MnCu6Ga [P-6m2, no. 187] by r²SCAN => volume of the unit cell 97.84 Å³, number of atoms in the cell 8
LaRu2Si2 [I4/mmm, no. 139] by r2SCAN+rVV10 => cell volume 176.9 Å³, number of formula units Z 2
PbSnSSe [P4/mmm] by r²SCAN => volume of the conventional unit cell 108.2 Å³, number of atoms in the cell 4
Cs2Mg3Zr2S8 [P-1] by MACE-MPA-0+D3(BJ) (machine-learned potential) => unit cell volume (15 atoms) 401.1 Å³
Ba3Pd4Si4 [Immm, no. 71] by r²SCAN => volume of the unit cell (Z = 2) 502.7 Å³, volume per atom 22.85 Å³
WFePt2 [P4/mmm, no. 123] by GGA-PBEsol => volume of the conventional unit cell 57.08 Å³, number of atoms in the cell 4, volume per atom 14.27 Å³
Mn5Al [Cmmm] by r²SCAN => cell volume 166.2 Å³, number of atoms in the cell 12
Cd4STe3 [C2/m] by GGA-PBEsol => conventional cell volume 403.0 Å³, number of atoms in the cell 16, volume per atom 25.19 Å³
GeBiSbSe4 [I-4m2, no. 119] by GGA-PBEsol => cell volume V 363.8 Å³, number of formula units Z 2
Cs2Pd3Te4 [Fmmm, no. 69] by HSE06 => cell volume V (Z = 4) 1266 Å³
Pt3Pd5Si8 [Pm, no. 6] by SevenNet-l3i5 (machine-learned potential) => volume of the conventional unit cell 244.4 Å³, number of atoms in the cell 16
CaLaTe2 [P4/mmm, no. 123] by HSE06 => cell volume V (Z = 1) 132.3 Å³
GaSe [P-6m2] by PBE+D3(BJ) => volume of the unit cell 195.4 Å³, number of atoms in the cell 8, volume per atom 24.42 Å³
magnesium silicofluoride [R-3, no. 148] by r²SCAN => volume of the unit cell (hexagonal axes, Z = 3) 269.3 Å³
Zr2Ta2C3 [C2/m, no. 12] by GGA-PBEsol => unit cell volume (14 atoms) 187.3 Å³, volume per atom 13.38 Å³
GaAl3N2Sb2 [P3m1, no. 156] by optB88-vdW => conventional cell volume (8 atoms) 150.4 Å³, volume per atom 18.80 Å³
InSn2Sb [Pmmn, no. 59] by r2SCAN+rVV10 => volume of the conventional unit cell (8 atoms) 279.8 Å³, volume per atom 34.97 Å³
Mo2W2Cr9 [R3m] by r²SCAN => conventional cell volume (hexagonal axes) 501.3 Å³, number of atoms in the cell 39
Fr2SbH [Cmcm, no. 63] by r2SCAN+rVV10 => unit-cell volume (Z = 4) 641.1 Å³
InGaAl2N4 [P-42m] by WC => unit-cell volume 95.65 Å³, number of atoms in the cell 8
ScTiPt2 [Pmma, no. 51] by GGA-PBEsol => conventional cell volume 129.4 Å³, number of formula units Z 2, volume per atom 16.17 Å³
full-Heusler NbFe2Al [Fm-3m] by SevenNet-0 (machine-learned potential) => unit-cell volume 207.9 Å³, number of formula units Z 4, volume per atom 13.00 Å³
SrZn2P2 [P-3m1, no. 164] by PET-MAD-S 1.6 (machine-learned potential) => volume of the conventional unit cell (5 atoms) 102.4 Å³
LuZr26O54 [Fm-3m] by r²SCAN => unit-cell volume 3574 Å³, number of atoms in the cell 324